First-principles data

## Cu3MgFe4O12 (Im-3)
r2SCAN+U results
principal EFG component V_zz at the Cu site: -12.5 ×10²¹ V/m²
asymmetry parameter η of the Cu EFG tensor: 0.25
size of the Cu NMR quadrupolar coupling C_Q: 66.4 MHz
position of the highest-frequency peak in the copper NQR spectrum: 33.5 MHz
principal EFG component V_zz at the Mg site: -0.26 ×10²¹ V/m²
asymmetry parameter η of the Mg EFG tensor: 0.00

## CuFeAlO4 (P4122), at T = 600 K
r2SCAN+U results
κ_L along a: 2.3 W m⁻¹ K⁻¹
b-axis lattice thermal conductivity: 2.3 W m⁻¹ K⁻¹
lattice thermal conductivity κ_l in the c direction: 2.4 W m⁻¹ K⁻¹